[r2SCAN] MgH2Se2O8 [P21/c, monoclinic]: shear modulus G = 22.9 GPa, Young's modulus = 56.1 GPa, Poisson's ratio ν = 0.23, theoretical density = 3.24 g/cm³, modulus of hydrostatic compression = 29.6 GPa, A^U = 0.83
[r2SCAN] Mg4PtSn3 [P4/mmm]: shear modulus G = 12.3 GPa, Young's modulus = 34.4 GPa, Poisson's ratio ν = 0.40, theoretical density = 6.31 g/cm³, modulus of hydrostatic compression = 57.8 GPa, A^U = 0.43
[r2SCAN] CaRhAlSi2 [I-4m2, tetragonal]: shear modulus G = 65.8 GPa, Young's modulus = 166 GPa, Poisson's ratio ν = 0.26, theoretical density = 4.43 g/cm³, modulus of hydrostatic compression = 113 GPa, A^U = 0.15
[r2SCAN] CeNi2Cu2Al [Cmmm, orthorhombic]: shear modulus G = 49 GPa, Young's modulus = 130 GPa
[r2SCAN] MgAl2O4 [P3m1]: shear modulus G = 109 GPa, Young's modulus = 276 GPa, Poisson's ratio ν = 0.27, theoretical density = 3.58 g/cm³, modulus of hydrostatic compression = 199 GPa, A^U = 0.96; vs experiment: MgAl2O4 (Fd-3m): Young's modulus 250 GPa (ceramic), density 3.578 g/cm³ (single crystal); MgAl2O4 (cubic, Fd-3m): shear modulus 108.5 GPa; MgAl2O4 (spinel, Fd-3m): Poisson's ratio 0.26 (polycrystal, 293 K), bulk modulus 196.9 GPa (single crystal, 298 K, adiabatic)
[r2SCAN] Hf4Zn3Ga [Pmm2, orthorhombic]: shear modulus G = 74.6 GPa, Young's modulus = 187 GPa, Poisson's ratio ν = 0.25, theoretical density = 11.2 g/cm³, modulus of hydrostatic compression = 125 GPa, A^U = 0.59
[r2SCAN] IrB [P63/mmc, hexagonal]: shear modulus G = 136 GPa, Young's modulus = 359 GPa, Poisson's ratio ν = 0.32, theoretical density = 16.2 g/cm³, modulus of hydrostatic compression = 328 GPa, A^U = 0.78
[r2SCAN] La2Mg4CuAg [Amm2, orthorhombic]: shear modulus G = 25.4 GPa, Young's modulus = 64.7 GPa, Poisson's ratio ν = 0.28, theoretical density = 4.64 g/cm³, modulus of hydrostatic compression = 48.1 GPa, A^U = 0.75
[r2SCAN] La6MgRu2 [C2/m, monoclinic]: shear modulus G = 17.1 GPa, Young's modulus = 44.3 GPa, Poisson's ratio ν = 0.29, theoretical density = 6.60 g/cm³, modulus of hydrostatic compression = 35.0 GPa, A^U = 2.2
[r2SCAN] MoCoRu2 [P4/mmm, tetragonal]: shear modulus G = 142 GPa, Young's modulus = 361 GPa, Poisson's ratio ν = 0.27, theoretical density = 11.2 g/cm³, modulus of hydrostatic compression = 262 GPa, A^U = 0.98
[r2SCAN] YZr2 [Cmcm, orthorhombic]: shear modulus G = 34.5 GPa, Young's modulus = 88.8 GPa, Poisson's ratio ν = 0.29, theoretical density = 5.73 g/cm³, modulus of hydrostatic compression = 68.6 GPa, A^U = 0.17
[r²SCAN+U] Cu3MnO6 [P21/c]: shear modulus G = 68.6 GPa, Young's modulus = 180 GPa, Poisson's ratio ν = 0.31, theoretical density = 5.90 g/cm³, modulus of hydrostatic compression = 148 GPa, A^U = 0.82
[r2SCAN] AgRhO3 [Pmma, orthorhombic]: shear modulus G = 44.6 GPa, Young's modulus = 122 GPa, Poisson's ratio ν = 0.37, theoretical density = 7.39 g/cm³, modulus of hydrostatic compression = 160 GPa, A^U = 1.6
[r2SCAN] Y2ZnIn3 [Pmm2]: shear modulus G = 45.0 GPa, Young's modulus = 111 GPa, Poisson's ratio ν = 0.23, theoretical density = 6.81 g/cm³, modulus of hydrostatic compression = 66.8 GPa, A^U = 0.38
[r2SCAN] Mn5FeGe3 [P63/mcm, hexagonal]: shear modulus G = 46 GPa, Young's modulus = 119 GPa
[r2SCAN] DyCd4 [Imma, orthorhombic]: shear modulus G = 20 GPa, Young's modulus = 54 GPa